Crystal, Symmetry, Method, Hole effective mass in the ab plane [m_e], Hole mass parallel to the c-axis [m_e]
Ba₂Sr₂As₂O, I4/mmm, r2SCAN+rVV10, 0.27, 1.9